DFT results

Within r2SCAN+U, MgCrO3 [#62] is found to have a net magnetic moment μ of 0.40 μB/atom.
Within r2SCAN meta-GGA, Sc4Ga3 [#148] is found to have a bulk modulus B_0 of 80 GPa.